{"compound": "Cd2Sb2O7", "space_group": "Fd-3m", "method": "r2SCAN", "isochoric heat capacity CV at T = 50 K [J/(mol K)]": 38, "isochoric heat capacity CV at T = 100 K [J/(mol K)]": 95, "isochoric heat capacity CV at T = 200 K [J/(mol K)]": 170, "isochoric heat capacity CV at T = 298 K [J/(mol K)]": 210, "isochoric heat capacity CV at T = 600 K [J/(mol K)]": 254, "isochoric heat capacity CV at T = 1000 K [J/(mol K)]": 266}
{"compound": "TlPTeO5", "space_group": "P-1", "method": "r2SCAN", "isochoric heat capacity CV at T = 50 K [J/(mol K)]": 44.0, "isochoric heat capacity CV at T = 100 K [J/(mol K)]": 76.8, "isochoric heat capacity CV at T = 200 K [J/(mol K)]": 118.4, "isochoric heat capacity CV at T = 298 K [J/(mol K)]": 144.0, "isochoric heat capacity CV at T = 600 K [J/(mol K)]": 179.2, "isochoric heat capacity CV at T = 1000 K [J/(mol K)]": 191.2}
{"compound": "double perovskite Y2NiRuO6", "method": "r2SCAN+U", "isochoric heat capacity CV at T = 50 K [J/(mol K)]": 24, "isochoric heat capacity CV at T = 100 K [J/(mol K)]": 77, "isochoric heat capacity CV at T = 200 K [J/(mol K)]": 156, "isochoric heat capacity CV at T = 298 K [J/(mol K)]": 196, "isochoric heat capacity CV at T = 600 K [J/(mol K)]": 234, "isochoric heat capacity CV at T = 1000 K [J/(mol K)]": 243}
{"compound": "Lu6Ge4O17", "space_group": "P2/c", "method": "r2SCAN", "isochoric heat capacity CV at T = 50 K [J/(mol K)]": 97, "isochoric heat capacity CV at T = 100 K [J/(mol K)]": 235, "isochoric heat capacity CV at T = 200 K [J/(mol K)]": 413, "isochoric heat capacity CV at T = 298 K [J/(mol K)]": 508, "isochoric heat capacity CV at T = 600 K [J/(mol K)]": 618, "isochoric heat capacity CV at T = 1000 K [J/(mol K)]": 653}
{"compound": "LaCu2O4", "space_group": "I41/a", "method": "r2SCAN", "isochoric heat capacity CV at T = 50 K [J/(mol K)]": 21.0, "isochoric heat capacity CV at T = 100 K [J/(mol K)]": 58.8, "isochoric heat capacity CV at T = 200 K [J/(mol K)]": 112.0, "isochoric heat capacity CV at T = 298 K [J/(mol K)]": 139.3, "isochoric heat capacity CV at T = 600 K [J/(mol K)]": 163.8, "isochoric heat capacity CV at T = 1000 K [J/(mol K)]": 170.8}
{"compound": "Mn2V3O8", "space_group": "C2/m", "method": "r2SCAN+U", "isochoric heat capacity CV at T = 50 K [J/(mol K)]": 27, "isochoric heat capacity CV at T = 100 K [J/(mol K)]": 91, "isochoric heat capacity CV at T = 200 K [J/(mol K)]": 191, "isochoric heat capacity CV at T = 298 K [J/(mol K)]": 246, "isochoric heat capacity CV at T = 600 K [J/(mol K)]": 300, "isochoric heat capacity CV at T = 1000 K [J/(mol K)]": 315}
{"compound": "NbNiIn", "space_group": "F-43m", "method": "r2SCAN", "isochoric heat capacity CV at T = 50 K [J/(mol K)]": 16.2, "isochoric heat capacity CV at T = 100 K [J/(mol K)]": 43.8, "isochoric heat capacity CV at T = 200 K [J/(mol K)]": 64.5, "isochoric heat capacity CV at T = 298 K [J/(mol K)]": 69.9, "isochoric heat capacity CV at T = 600 K [J/(mol K)]": 73.5, "isochoric heat capacity CV at T = 1000 K [J/(mol K)]": 74.4}
{"compound": "Bi2GeSe4", "space_group": "R3m", "method": "r2SCAN+rVV10", "isochoric heat capacity CV at T = 50 K [J/(mol K)]": 87.5, "isochoric heat capacity CV at T = 100 K [J/(mol K)]": 140.7, "isochoric heat capacity CV at T = 200 K [J/(mol K)]": 164.5, "isochoric heat capacity CV at T = 298 K [J/(mol K)]": 170.1, "isochoric heat capacity CV at T = 600 K [J/(mol K)]": 173.6, "isochoric heat capacity CV at T = 1000 K [J/(mol K)]": 174.3}
{"compound": "SrLa2Te4", "space_group": "I-42d", "method": "r2SCAN+rVV10", "isochoric heat capacity CV at T = 50 K [J/(mol K)]": 95.9, "isochoric heat capacity CV at T = 100 K [J/(mol K)]": 147.7, "isochoric heat capacity CV at T = 200 K [J/(mol K)]": 167.3, "isochoric heat capacity CV at T = 298 K [J/(mol K)]": 171.5, "isochoric heat capacity CV at T = 600 K [J/(mol K)]": 173.6, "isochoric heat capacity CV at T = 1000 K [J/(mol K)]": 174.3}
{"compound": "Mg4MnSe5", "space_group": "I-4", "method": "r2SCAN+rVV10", "isochoric heat capacity CV at T = 50 K [J/(mol K)]": 74, "isochoric heat capacity CV at T = 100 K [J/(mol K)]": 145, "isochoric heat capacity CV at T = 200 K [J/(mol K)]": 210, "isochoric heat capacity CV at T = 298 K [J/(mol K)]": 230, "isochoric heat capacity CV at T = 600 K [J/(mol K)]": 244, "isochoric heat capacity CV at T = 1000 K [J/(mol K)]": 248}
{"compound": "In2Se5", "space_group": "I4/m", "method": "r2SCAN+rVV10", "isochoric heat capacity CV at T = 50 K [J/(mol K)]": 73.5, "isochoric heat capacity CV at T = 100 K [J/(mol K)]": 128.8, "isochoric heat capacity CV at T = 200 K [J/(mol K)]": 160.3, "isochoric heat capacity CV at T = 298 K [J/(mol K)]": 168.0, "isochoric heat capacity CV at T = 600 K [J/(mol K)]": 172.9, "isochoric heat capacity CV at T = 1000 K [J/(mol K)]": 174.3}
{"compound": "Mg2MnN2", "space_group": "C2/m", "method": "r2SCAN", "isochoric heat capacity CV at T = 50 K [J/(mol K)]": 8.0, "isochoric heat capacity CV at T = 100 K [J/(mol K)]": 32.0, "isochoric heat capacity CV at T = 200 K [J/(mol K)]": 73.0, "isochoric heat capacity CV at T = 298 K [J/(mol K)]": 94.5, "isochoric heat capacity CV at T = 600 K [J/(mol K)]": 115.5, "isochoric heat capacity CV at T = 1000 K [J/(mol K)]": 121.5}
{"compound": "CsLiN2H4S2O6", "space_group": "P-1", "method": "r2SCAN", "isochoric heat capacity CV at T = 50 K [J/(mol K)]": 70, "isochoric heat capacity CV at T = 100 K [J/(mol K)]": 112, "isochoric heat capacity CV at T = 200 K [J/(mol K)]": 173, "isochoric heat capacity CV at T = 298 K [J/(mol K)]": 219, "isochoric heat capacity CV at T = 600 K [J/(mol K)]": 301, "isochoric heat capacity CV at T = 1000 K [J/(mol K)]": 342}
{"compound": "CoPS", "space_group": "Pbca", "method": "r2SCAN", "isochoric heat capacity CV at T = 50 K [J/(mol K)]": 3.0, "isochoric heat capacity CV at T = 100 K [J/(mol K)]": 19.2, "isochoric heat capacity CV at T = 200 K [J/(mol K)]": 48.3, "isochoric heat capacity CV at T = 298 K [J/(mol K)]": 60.6, "isochoric heat capacity CV at T = 600 K [J/(mol K)]": 70.8, "isochoric heat capacity CV at T = 1000 K [J/(mol K)]": 73.5}
{"compound": "FePdO4", "space_group": "I41md", "method": "r2SCAN+U", "isochoric heat capacity CV at T = 50 K [J/(mol K)]": 11.4, "isochoric heat capacity CV at T = 100 K [J/(mol K)]": 41.4, "isochoric heat capacity CV at T = 200 K [J/(mol K)]": 87.0, "isochoric heat capacity CV at T = 298 K [J/(mol K)]": 112.8, "isochoric heat capacity CV at T = 600 K [J/(mol K)]": 138.0, "isochoric heat capacity CV at T = 1000 K [J/(mol K)]": 145.2}
{"compound": "InMo3Se3", "space_group": "P63/m", "method": "r2SCAN", "isochoric heat capacity CV at T = 50 K [J/(mol K)]": 58.8, "isochoric heat capacity CV at T = 100 K [J/(mol K)]": 112.7, "isochoric heat capacity CV at T = 200 K [J/(mol K)]": 153.3, "isochoric heat capacity CV at T = 298 K [J/(mol K)]": 164.5, "isochoric heat capacity CV at T = 600 K [J/(mol K)]": 172.2, "isochoric heat capacity CV at T = 1000 K [J/(mol K)]": 173.6}
{"compound": "AlCrF6", "space_group": "R-3", "method": "r2SCAN+U", "isochoric heat capacity CV at T = 50 K [J/(mol K)]": 14.4, "isochoric heat capacity CV at T = 100 K [J/(mol K)]": 56.0, "isochoric heat capacity CV at T = 200 K [J/(mol K)]": 119.2, "isochoric heat capacity CV at T = 298 K [J/(mol K)]": 152.8, "isochoric heat capacity CV at T = 600 K [J/(mol K)]": 185.6, "isochoric heat capacity CV at T = 1000 K [J/(mol K)]": 194.4}
{"compound": "Ac6OsO12", "space_group": "R-3", "method": "r2SCAN", "isochoric heat capacity CV at T = 50 K [J/(mol K)]": 103, "isochoric heat capacity CV at T = 100 K [J/(mol K)]": 209, "isochoric heat capacity CV at T = 200 K [J/(mol K)]": 342, "isochoric heat capacity CV at T = 298 K [J/(mol K)]": 401, "isochoric heat capacity CV at T = 600 K [J/(mol K)]": 452, "isochoric heat capacity CV at T = 1000 K [J/(mol K)]": 466}
{"compound": "BaSbF5", "space_group": "Pbcm", "method": "r2SCAN", "isochoric heat capacity CV at T = 50 K [J/(mol K)]": 48.3, "isochoric heat capacity CV at T = 100 K [J/(mol K)]": 92.4, "isochoric heat capacity CV at T = 200 K [J/(mol K)]": 137.9, "isochoric heat capacity CV at T = 298 K [J/(mol K)]": 155.4, "isochoric heat capacity CV at T = 600 K [J/(mol K)]": 169.4, "isochoric heat capacity CV at T = 1000 K [J/(mol K)]": 172.9}
{"compound": "BiRuS", "space_group": "P21/c", "method": "r2SCAN", "isochoric heat capacity CV at T = 50 K [J/(mol K)]": 17.4, "isochoric heat capacity CV at T = 100 K [J/(mol K)]": 40.5, "isochoric heat capacity CV at T = 200 K [J/(mol K)]": 61.2, "isochoric heat capacity CV at T = 298 K [J/(mol K)]": 68.1, "isochoric heat capacity CV at T = 600 K [J/(mol K)]": 72.9, "isochoric heat capacity CV at T = 1000 K [J/(mol K)]": 74.1}
{"compound": "Zr4GaC2", "space_group": "Cmcm", "method": "r2SCAN", "isochoric heat capacity CV at T = 50 K [J/(mol K)]": 25.9, "isochoric heat capacity CV at T = 100 K [J/(mol K)]": 76.3, "isochoric heat capacity CV at T = 200 K [J/(mol K)]": 126.7, "isochoric heat capacity CV at T = 298 K [J/(mol K)]": 148.4, "isochoric heat capacity CV at T = 600 K [J/(mol K)]": 167.3, "isochoric heat capacity CV at T = 1000 K [J/(mol K)]": 171.5}
{"compound": "NiTi3S6", "space_group": "R-3", "method": "r2SCAN", "isochoric heat capacity CV at T = 50 K [J/(mol K)]": 36, "isochoric heat capacity CV at T = 100 K [J/(mol K)]": 112, "isochoric heat capacity CV at T = 200 K [J/(mol K)]": 195, "isochoric heat capacity CV at T = 298 K [J/(mol K)]": 222, "isochoric heat capacity CV at T = 600 K [J/(mol K)]": 242, "isochoric heat capacity CV at T = 1000 K [J/(mol K)]": 247}
{"compound": "LaZnInS3", "space_group": "Pnma", "method": "r2SCAN", "isochoric heat capacity CV at T = 50 K [J/(mol K)]": 56.4, "isochoric heat capacity CV at T = 100 K [J/(mol K)]": 100.8, "isochoric heat capacity CV at T = 200 K [J/(mol K)]": 132.6, "isochoric heat capacity CV at T = 298 K [J/(mol K)]": 141.6, "isochoric heat capacity CV at T = 600 K [J/(mol K)]": 147.6, "isochoric heat capacity CV at T = 1000 K [J/(mol K)]": 148.8}
{"compound": "SrZnSbF", "space_group": "P4/nmm", "method": "r2SCAN", "isochoric heat capacity CV at T = 50 K [J/(mol K)]": 37.2, "isochoric heat capacity CV at T = 100 K [J/(mol K)]": 70.0, "isochoric heat capacity CV at T = 200 K [J/(mol K)]": 90.0, "isochoric heat capacity CV at T = 298 K [J/(mol K)]": 95.2, "isochoric heat capacity CV at T = 600 K [J/(mol K)]": 98.4, "isochoric heat capacity CV at T = 1000 K [J/(mol K)]": 99.2}
{"compound": "Ba2Y(CO3)2F3", "space_group": "Pbcn", "method": "r2SCAN", "isochoric heat capacity CV at T = 50 K [J/(mol K)]": 55, "isochoric heat capacity CV at T = 100 K [J/(mol K)]": 136, "isochoric heat capacity CV at T = 200 K [J/(mol K)]": 214, "isochoric heat capacity CV at T = 298 K [J/(mol K)]": 251, "isochoric heat capacity CV at T = 600 K [J/(mol K)]": 305, "isochoric heat capacity CV at T = 1000 K [J/(mol K)]": 329}
{"compound": "Ba5P2O2", "space_group": "Fmmm", "method": "r2SCAN+rVV10", "isochoric heat capacity CV at T = 50 K [J/(mol K)]": 97.2, "isochoric heat capacity CV at T = 100 K [J/(mol K)]": 158.4, "isochoric heat capacity CV at T = 200 K [J/(mol K)]": 200.7, "isochoric heat capacity CV at T = 298 K [J/(mol K)]": 212.4, "isochoric heat capacity CV at T = 600 K [J/(mol K)]": 221.4, "isochoric heat capacity CV at T = 1000 K [J/(mol K)]": 223.2}
{"compound": "ZrTi3N4", "space_group": "Pm-3m", "method": "r2SCAN", "isochoric heat capacity CV at T = 50 K [J/(mol K)]": 12.0, "isochoric heat capacity CV at T = 100 K [J/(mol K)]": 53.6, "isochoric heat capacity CV at T = 200 K [J/(mol K)]": 118.4, "isochoric heat capacity CV at T = 298 K [J/(mol K)]": 152.8, "isochoric heat capacity CV at T = 600 K [J/(mol K)]": 185.6, "isochoric heat capacity CV at T = 1000 K [J/(mol K)]": 194.4}
{"compound": "Dy3InN", "space_group": "Pm-3m", "method": "r2SCAN", "isochoric heat capacity CV at T = 50 K [J/(mol K)]": 49.5, "isochoric heat capacity CV at T = 100 K [J/(mol K)]": 84.0, "isochoric heat capacity CV at T = 200 K [J/(mol K)]": 107.5, "isochoric heat capacity CV at T = 298 K [J/(mol K)]": 115.5, "isochoric heat capacity CV at T = 600 K [J/(mol K)]": 122.0, "isochoric heat capacity CV at T = 1000 K [J/(mol K)]": 124.0}
{"compound": "CaSbAsO6", "space_group": "P-31c", "method": "r2SCAN", "isochoric heat capacity CV at T = 50 K [J/(mol K)]": 18.0, "isochoric heat capacity CV at T = 100 K [J/(mol K)]": 55.8, "isochoric heat capacity CV at T = 200 K [J/(mol K)]": 119.7, "isochoric heat capacity CV at T = 298 K [J/(mol K)]": 159.3, "isochoric heat capacity CV at T = 600 K [J/(mol K)]": 204.3, "isochoric heat capacity CV at T = 1000 K [J/(mol K)]": 216.9}
{"compound": "PbMgF6", "space_group": "R-3", "method": "r2SCAN", "isochoric heat capacity CV at T = 50 K [J/(mol K)]": 36.8, "isochoric heat capacity CV at T = 100 K [J/(mol K)]": 85.6, "isochoric heat capacity CV at T = 200 K [J/(mol K)]": 142.4, "isochoric heat capacity CV at T = 298 K [J/(mol K)]": 168.0, "isochoric heat capacity CV at T = 600 K [J/(mol K)]": 190.4, "isochoric heat capacity CV at T = 1000 K [J/(mol K)]": 196.0}
{"compound": "K2ZrO3", "space_group": "Pnma", "method": "r2SCAN", "isochoric heat capacity CV at T = 50 K [J/(mol K)]": 33.0, "isochoric heat capacity CV at T = 100 K [J/(mol K)]": 71.4, "isochoric heat capacity CV at T = 200 K [J/(mol K)]": 108.6, "isochoric heat capacity CV at T = 298 K [J/(mol K)]": 126.0, "isochoric heat capacity CV at T = 600 K [J/(mol K)]": 142.2, "isochoric heat capacity CV at T = 1000 K [J/(mol K)]": 147.0}
{"compound": "La3YV4O16", "space_group": "C222", "method": "r2SCAN", "isochoric heat capacity CV at T = 50 K [J/(mol K)]": 79, "isochoric heat capacity CV at T = 100 K [J/(mol K)]": 216, "isochoric heat capacity CV at T = 200 K [J/(mol K)]": 370, "isochoric heat capacity CV at T = 298 K [J/(mol K)]": 449, "isochoric heat capacity CV at T = 600 K [J/(mol K)]": 547, "isochoric heat capacity CV at T = 1000 K [J/(mol K)]": 578}